1. Mg2Ga4Ge [I4/mmm]: r²SCAN+rVV10 volume of the unit cell (Z = 4) 521.4 Å³
2. rhombohedral Sr3(BO3)2 [R-3c]: DFT-PBEsol cell volume (hexagonal axes, 66 atoms) 873.8 Å³
3. rhombohedral MgCaO2 [R-3m]: rigid-ion Morse (force field) volume of the conventional unit cell (hexagonal axes, Z = 3) 138.5 Å³
4. Ag4AuGa3(SO4)8 [P-1]: DFT-r2SCAN unit cell volume 612.5 Å³, number of formula units Z 1
5. tetragonal Ga6AlAs7 [I-4m2]: DFT-r2SCAN cell volume V 637.6 Å³, number of atoms in the cell 28
6. monoclinic Nb4NiPt [P2/m]: DFT-PBEsol volume of the unit cell (Z = 1) 94.92 Å³
7. orthorhombic BiAl2O3F3 [Pnma]: r²SCAN+D4 unit-cell volume 411.5 Å³, number of formula units Z 4, volume per atom 11.43 Å³
8. orthorhombic NiCu [Cmmm]: DFT-PBEsol unit cell volume (4 atoms) 43.26 Å³, volume per atom 10.82 Å³